crystal & symmetry & system & method & remark & result \\
\hline
AlSnSe₂ & I4/mcm & - & r2SCAN+rVV10 & - & aluminum 3p occupation number per atom 1.7; tin 5s occupation number per atom 1.8; Sn 5s-band center vs. E_F (occupied states) -7.24 eV; tin 5p occupation number per atom 2.0; Sn 5p-band center vs. E_F (occupied states) -4.08 eV; selenium 4p occupation number per atom 4.5 \\
NiSi & Pmmn & - & DFT (r2SCAN) & - & elongation of the equilibrium morphology 1.63; Wulff shape flatness 1.102; dominant facet family's share of the equilibrium crystal shape (ECS) area 75 %; surface energy weighted by Wulff facet area fractions 1.16 J/m^2; formation energy E_f of 5 nm NPs -0.293 eV per atom; Wulff crystal sphericity 0.81 \\
Sr₂GaGeN & P2₁/m & interstitial H atom (Hᵢ), Δμ at the growth limit of lowest defect ΔH_f & r2SCAN with HSE06 band edges & - & formation energy at the VBM for charge state +1 0.56 eV; formation energy at the VBM for charge state -1 1.25 eV \\
ScSiSe₃ & P-31m & - & r2SCAN+rVV10 & - & E_form -1.21 eV per atom \\
Ag₃SbS₄ & I-42m & - & DFT (r2SCAN) & - & heat capacity per unit mass at constant volume and 298 K 0.325 J/(g K) \\
Ca₂Ru₂O₇ & Ima2 & - & r2SCAN and HSE06 & - & C44 78.1 GPa; C55 102 GPa; C66 95.1 GPa \\
CoAl₂ & P4/mmm & - & hybrid DFT (HSE06) & - & density of states N(E) averaged over approximately E_F ± 0.4 eV 0.289 states/eV per atom \\
Y₃Zn₄Si₂ & C2/m & - & DFT (r2SCAN) & - & bulk modulus B_0 84 GPa \\
Hf₂Nb₃C₅ & C2/m & Ti substituting for Nb (TiNb) (site 1 of 2), 1 out of 9 & hybrid DFT (HSE06) & - & substitution energy -0.53 eV \\
ScTaC2 & R-3m & - & DFT (r2SCAN) & - & DOS(E_F) (with SOC) 0.13 per eV per atom; atomisation energy per atom including spin-orbit effects 7.51 eV per atom \\
ZnMn₃O₇ & R-3 & at 600 kelvin & r2SCAN+U & - & frequency below which phonons contribute 50% of κ_L in 100 nm grains 84 cm^-1; frequency below which phonons contribute 90% of κ_L in 100 nm grains 256 cm^-1 \\
4H-SiC & - & Be substituting for Si neighboring Mg substituting for Si (BeSi–MgSi) & hybrid DFT (HSE06) & - & trap level E_t − E_v (1-/0) 0.69 eV; trap depth E_c − E_t (1-/0) 2.45 eV; trap level E_t − E_v (2-/1-) 1.11 eV; trap depth E_c − E_t (2-/1-) 2.03 eV; trap level E_t − E_v (3-/2-) 1.51 eV; trap depth E_c − E_t (3-/2-) 1.63 eV \\
CaYPtCu & Amm2 & - & DFT (r2SCAN) & - & electric field gradient V_zz at Ca -1.11 ×10²¹ V/m²; EFG asymmetry parameter η at the Ca site 0.05; abs(C_Q) for Ca 1.09 MHz; highest Ca NQR frequency 0.234 MHz; electric field gradient V_zz at Y 5.68 ×10²¹ V/m²; EFG asymmetry parameter η at the Y site 0.87 \\
CaSi on Si(001), with segregated Se & - & - & DFT (r2SCAN) & - & interfacial energy γ 0.28 J/m^2 \\
Hf₂CP & P6₃/mmc & - & DFT (r2SCAN) & - & average volume per atom 15.2 Å3/atom \\
U₃Fe₄Ge₄ & Immm & - & DFT (r2SCAN) & - & ρ 10.5 g/cm^3 \\
BaCuV₂O₇(100) surface & Pnma & O-terminated, with O and V beneath, from the bulk band edges & hybrid DFT (HSE06) & - & surface ionization potential 9.50 eV \\
YAlSe₃ & R3m & - & r2SCAN+rVV10 & - & bulk modulus B_0 37 GPa \\
FrTlCl₂ & R-3m & - & r2SCAN+rVV10 & - & effective mass of electrons in the (001) plane 0.44 m_e; electron m* (∥ c) 0.50 m_e \\
Ni₂RhGe & P4/mmm & - & DFT (r2SCAN) & - & electric field gradient V_zz at Ge 4.16 ×10²¹ V/m²; EFG asymmetry parameter η at the Ge site 0.00; abs(C_Q) for Ge 19.7 MHz; highest Ge NQR frequency 3.28 MHz \\
Sm₅Ir₂O₁₂ & C2/m & - & DFT (r2SCAN) & - & electron DOS mass m_de 20 m_e; 300 K effective density of conduction-band states N_C 2.2e+21 per cm³; energy difference from the first conduction band to the next with the same spin 0.00 eV; effective mass (holes) 4.9 m_e; valence band DOS mass 4.4 m_e; hole effective density of states (Nv) at 300 K 2.3e+20 per cm³ \\
La₂MnAlS₆ & P2₁/c & - & DFT (r2SCAN) & - & shear modulus G 34.9 GPa; Young's modulus (Y) 89.8 GPa; Poisson's coefficient ν 0.29; ρ 4.34 g/cm^3; bulk modulus 68.7 GPa; universal anisotropy index A^U 0.47 \\
LaNiCu₄ & P-6m2 & - & DFT (r2SCAN) & - & DOS at E_F 0.47 per eV per atom \\
vacancy-ordered double perovskite Rb₂PdBr₆(110) surface & - & 3.6 Å thick film & DFT (r2SCAN) & - & E_surf 0.14 J/m^2 \\
TaCoNiGa & F-43m & - & HSE12s & doubtful: a missing or small moment may come from starting with too little spin, or none & density of states N(E) averaged over approximately E_F ± 0.2 eV 0.762 states/eV per atom; average Fermi velocity 2.765 10⁵ m/s \\
Na₃TcCl₇ & Cm & - & r2SCAN+rVV10 shifted to the HSE06 gap & - & direct absorption onset at α = 1 μm⁻¹ 3.21 eV; calculated optical absorption onset relative to E_g 0.04 eV; direct absorption onset at α = 10 μm⁻¹ 3.38 eV; 589 nm absorption coefficient due to k-conserving transitions 0.00 per μm; ideal solar cell efficiency for a 0.5 μm thick absorber with direct absorption only 2.6 % \\
Ca₇Ga₃N₂ & Cmmm & - & DFT (r2SCAN) & - & ε_2 at 3 eV excluding the intraband (Drude) term 12; ε_2 at 5 eV excluding the intraband (Drude) term 4.9 \\
BiGeSbO₆ & P312 & at 300 kelvin & DFT (r2SCAN) & - & κ_L along a 7.0 W/mK; lattice contribution to the b-axis thermal conductivity 7.0 W/mK; c-axis phonon thermal conductivity k_ph 4.9 W/mK \\
Ba3CuAu & C2/m & - & r2SCAN+rVV10 & - & net magnetization 0.04 μB/atom \\
Rb₂NbSBr₅ & I4mm & - & r2SCAN+rVV10 & - & average Rb Bader charge 0.87 e; average Nb Bader charge 2.09 e; average S Bader charge -0.75 e; average Br Bader charge -0.61 e \\
stannite Cu2ZnGeS4 & - & Tb on Cu's site & r2SCAN with HSE06 band edges & further charges may be stable; 4f levels left out & trap level E_t − E_v (0/2+) 0.98 eV; trap depth E_c − E_t (0/2+) 0.66 eV \\
NaVO₂F₂ & P2₁ & n-type carriers & HSE06+SOC & - & thermoelectric power at 300 K and a carrier density of 1e+18 cm⁻³ -766 μV/K; thermoelectric power at 300 K and a carrier density of 1e+19 cm⁻³ -568 μV/K; thermoelectric power at 300 K and a carrier density of 1e+20 cm⁻³ -370 μV/K; thermoelectric power at 300 K and a carrier density of 1e+21 cm⁻³ -173 μV/K \\